Computed values

compound & symmetry & case & functional & remark & result \\
\hline
SnF3 & Fm-3m & - & r2SCAN & - & electrons per atom (filled shells, Sn 5s) 1.2; band centre from the valence band top (filled shells, Sn 5s) -3.85 eV; electrons per atom (filled shells, Sn 5p) 0.6; band centre from the valence band top (filled shells, Sn 5p) -5.10 eV; electrons per atom (filled shells, F 2p) 5.6; band centre from the valence band top (filled shells, F 2p) -3.89 eV \\
La$_2$NbAsO$_8$ & I$\bar{4}$m2 & (100) plane strained biaxially by +2% & AM05 & - & calculated smallest direct gap 4.255 eV \\
MgAl$_3$ & R$\bar{3}$m & spin-orbit: if heavy & r2SCAN with the coupling to phonons & - & Sommerfeld coefficient γ in r2SCAN, with any correction for spin-orbit coupling 5.05 mJ/(mol K²) \\
CdCl$_2$ & P$\bar{3}$m1 & - & r2SCAN+rVV10 & - & field gradient Vzz (Cd) 1.83 ×10²¹ V/m²; field gradient's asymmetry (Cd) 0.00; field gradient Vzz (Cl) -2.92 ×10²¹ V/m²; field gradient's asymmetry (Cl) 0.00; quadrupole coupling size (Cl) 5.77 MHz; highest NQR line (Cl) 2.89 MHz \\
Y$_3$Mg$_3$Au$_2$Zn & P$\bar{6}$2m & - & r2SCAN & - & states at Fermi level with spin-orbit coupling 0.63 per eV per atom \\
K$_2$ReI$_6$ & P2$_1$/c & - & r2SCAN+rVV10 & - & rms displacement at 298 K (K, a) 0.226 Å; rms displacement at 298 K (K, b) 0.217 Å; rms displacement at 298 K (K, c) 0.213 Å; rms displacement at 298 K (Re, a) 0.148 Å; rms displacement at 298 K (Re, b) 0.150 Å; rms displacement at 298 K (Re, c) 0.145 Å \\
W$_5$RhIr$_6$ & Immm & - & r2SCAN & - & states at the Fermi level per eV per atom of its element (W 5d) 0.52; states at the Fermi level per eV per atom of its element (Rh 4d) 0.80; states at the Fermi level per eV per atom of its element (Ir 5d) 0.35 \\
Ni$_9$RuGa$_2$ & P4/mmm & - & r2SCAN & - & Curie temperature 670 K; mean field temperature 1060 K; Curie Weiss temperature 949 K; magnon bandwidth 1050 meV \\
GdIr3O6 & C2/m & - & r2SCAN & - & energy of formation -1.35 eV/atom \\
Cu$_6$Sn$_5$ (001) on a Th (100) substrate & - & - & r2SCAN+rVV10 & - & work of separation 2.63 J/m²; shortest distance across 2.89 Å; contact potential 0.90 eV \\
Pt$_2$TiSi & P6$_3$/mmc & - & r2SCAN & - & energy of formation -0.91 eV/atom \\
BaFeIrP$_2$ & I$\bar{4}$m2 & - & r2SCAN & The state that began with all its spins parallel has lost its moments, and lies 26 meV per spin above this order in r2SCAN, which is far less than parallel spins do in the model. So its spins don't follow the model, and none of these values can be relied on & Curie Weiss temperature -982 K \\